Within PET-OMAD-S (machine-learned potential), TiRuCN in R3m, No. 160 is found to have a unit-cell volume (hexagonal axes, 12 atoms) of 117.5 Å³. Fe3Cu4 in R3, No. 146 was studied in MACE-MPA-0 (machine-learned potential), where its volume of the conventional unit cell (hexagonal axes, 21 atoms) equals 251.7 Å³ and its volume per atom equals 11.99 Å³.